Task: estimate the r²SCAN result for Ni2AgSi4 in R-3m.
Answer: total spin moment 0.00 μB per formula unit

Task: estimate the r²SCAN result for Li8Sr2Cu3N5 in Cmmm.
Answer: total magnetic moment per formula unit 0.00 μB

Q: What does r²SCAN give for TiCo3Al2 in Pmma (remark: another spin order may be lower)?
A: The magnetic moment is 1.25 μB/formula unit.

Task: estimate the HSE result for half-Heusler LuNiBi in F-43m.
Answer: net moment 0.00 μB/formula unit

Task: estimate the r2SCAN+rVV10 result for CdGa6GeAs8 in Imm2.
Answer: total spin moment 0.00 μB/formula unit

Q: What does r²SCAN give for Zn3Ga2N4 in P63mc?
A: The net magnetic moment is 0.00 μB/formula unit.

Q: What does r²SCAN give for ThRuSiN in P4/nmm?
A: The net moment is 0.00 μB per formula unit.

Task: estimate the SCAN result for Mn2OTe in R-3m.
Answer: magnetic moment 0.00 μB per formula unit

Task: estimate the r2SCAN+rVV10 result for CuNOF4 in P-1.
Answer: net magnetic moment 0.00 μB per formula unit

Q: What does LDA give for CoCu2Ni in P3m1 (remark: another spin order may be lower)?
A: The magnetic moment is 2.05 μB/formula unit.

Task: estimate the r²SCAN result for CrNi5 in P-62m.
Answer: magnetic moment per formula unit 5.53 μB

Q: What does GGA-PBEsol give for LiZrNi2H5 in P4/mmm?
A: The net moment is 0.00 μB per formula unit.

Task: estimate the r2SCAN+rVV10 result for Mg3ZnSb2N6 in P21.
Answer: magnetic moment per formula unit 0.00 μB

Q: What does r2SCAN+rVV10 give for terbium titanate in Fd-3m (remark: 4f moments left out)?
A: The net magnetic moment is 0.00 μB/formula unit.

Task: estimate the GGA-PBE result for ZrWSi in P4/nmm.
Answer: total spin moment per formula unit 0.00 μB

Task: estimate the r²SCAN result for Y2Mn12As7 in P-6.
Answer: magnetic moment per formula unit 0.00 μB

Q: What does r²SCAN give for Cs3V3C2O12 in P-62m (remark: another spin order may be lower)?
A: The magnetic moment is 2.0 μB/formula unit.

Task: estimate the r²SCAN result for Ni6PtO8 in Fm-3m.
Answer: magnetic moment 0.00 μB per formula unit

Q: What does r2SCAN+rVV10 give for SrWN3 in C2/c?
A: The total spin moment is 0.00 μB per formula unit.

Task: estimate the GGA-PBE result for FeHgSb2 in P-3m1 (remark: another spin order may be lower).
Answer: magnetic moment 1.31 μB/formula unit

Task: estimate the r²SCAN result for Ca2YSbO6 in P21/c.
Answer: net magnetic moment 0.00 μB per formula unit

Task: estimate the r2SCAN+rVV10 result for BaCeAsP in F-43m.
Answer: net magnetic moment 0.00 μB per formula unit

Q: What does r²SCAN give for Co2ZrAl in Fm-3m?
A: The net moment is 0.00 μB per formula unit.

Q: What does PBE+D3(BJ) give for Cd3CuO4 in C2/m (remark: other calculations of this phase find no net moment)?
A: The magnetic moment is 1.04 μB per formula unit.

Task: estimate the r2SCAN+D3 result for TaMn2 Laves phase (remark: in its own antiferromagnetic order).
Answer: total magnetic moment per formula unit 0.00 μB

Task: estimate the r²SCAN result for Mg2TaN3 in Fddd.
Answer: total spin moment 0.00 μB/formula unit

Task: estimate the r2SCAN+rVV10 result for FeSnPb2O6 in R3 (remark: another spin order may be lower).
Answer: net magnetic moment per formula unit 4.0 μB

Q: What does r²SCAN give for La4CuAu2As8 in Cm?
A: The magnetic moment per formula unit is 0.00 μB.

Q: What does LDA (VWN) give for CdI2-type vanadium(IV) telluride?
A: The net magnetic moment is 0.00 μB per formula unit.

Q: What does r²SCAN give for Sc3Ti2N4 in C2/m?
A: The net moment is 0.00 μB per formula unit.

Q: What does r2SCAN+rVV10 give for ErUPt6 in P4/mmm (remark: 4f moments left out; the magnetic order is undecided)?
A: The total magnetic moment is 0.00 μB per formula unit.

Task: estimate the GGA-PBE result for Ni2Pd in P-6m2 (remark: another spin order may be lower).
Answer: net moment per formula unit 1.67 μB